AgTi2N (Pmmn) | r2SCAN | density of electronic states at ε_F: 0.31 per eV per atom
Ag6Mg5 (Immm) | r2SCAN | density of electronic states at ε_F: 0.33 per eV per atom
Sn2Ru2YLa (Cm) | r2SCAN | density of electronic states at ε_F: 0.33 per eV per atom
Ti3TaFe8 (R3m) | r2SCAN | density of electronic states at ε_F: 0.61 per eV per atom
SrCaAgSi3 (Fmmm) | r2SCAN | density of electronic states at ε_F: 0.12 per eV per atom
SnRh6Tc (P4/mmm) | r2SCAN | density of electronic states at ε_F: 0.65 per eV per atom
TiCu2Zn (P4/mmm) | r2SCAN | density of electronic states at ε_F: 0.54 per eV per atom
Ca7Ge6 (Pnma) | r2SCAN | density of electronic states at ε_F: 0.42 per eV per atom
InZnCuY (F-43m) | r2SCAN | density of electronic states at ε_F: 0.26 per eV per atom
3R-Ni19Pr5 | r2SCAN | density of electronic states at ε_F: 0.70 per eV per atom
ZnPd2Ti (Fm-3m) | r2SCAN | density of electronic states at ε_F: 0.66 per eV per atom
Cr2PaSe6 (C2/m) | r2SCAN+rVV10 | density of electronic states at ε_F: 0.33 per eV per atom
CoSbSe (Pmn21) | r2SCAN | density of electronic states at ε_F: 0.11 per eV per atom
AgPt4Ba2As3 (P-4m2) | r2SCAN | density of electronic states at ε_F: 0.44 per eV per atom
Ga4Ni2La (Pnma) | r2SCAN | density of electronic states at ε_F: 0.36 per eV per atom
Zn9Pd2Sr (I41/amd) | r2SCAN | density of electronic states at ε_F: 0.49 per eV per atom
AuSrBa (Pbca) | r2SCAN | density of electronic states at ε_F: 0.92 per eV per atom
ordered LaNi2As0.5P1.5 (P-4m2) | r2SCAN | density of electronic states at ε_F: 0.38 per eV per atom
Mo3Ta (Cmmm) | r2SCAN | density of electronic states at ε_F: 0.47 per eV per atom
PuCuLa2S5 (Cmc21) | r2SCAN | density of electronic states at ε_F: 0.036 per eV per atom
Ag3K4Br10 (I4/mmm) | r2SCAN+rVV10 | density of electronic states at ε_F: 0.29 per eV per atom
AuBa2As2 (C2/m) | r2SCAN+rVV10 | density of electronic states at ε_F: 0.042 per eV per atom
Rb5AuO (C2/c) | r2SCAN | density of electronic states at ε_F: 0.38 per eV per atom
Chevrel-phase Mo6TlS8 | r2SCAN | density of electronic states at ε_F: 0.67 per eV per atom
CuIrCo2Sc4 (R-3m) | r2SCAN | density of electronic states at ε_F: 0.59 per eV per atom
Cu2MgLa (R-3m) | r2SCAN | density of electronic states at ε_F: 0.70 per eV per atom
IrRh2Ni (P4mm) | r2SCAN | density of electronic states at ε_F: 1.04 per eV per atom
LaMn2Al10 (Cmcm) | r2SCAN | density of electronic states at ε_F: 0.37 per eV per atom
Pt2Rh6NiLa3 (R-3m) | r2SCAN | density of electronic states at ε_F: 0.53 per eV per atom
TiCuGaAl (Pmmm) | r2SCAN | density of electronic states at ε_F: 0.40 per eV per atom
NiCo2Sc6 (Immm) | r2SCAN | density of electronic states at ε_F: 0.74 per eV per atom
TiCrCuS4 (Ima2) | r2SCAN | density of electronic states at ε_F: 0.028 per eV per atom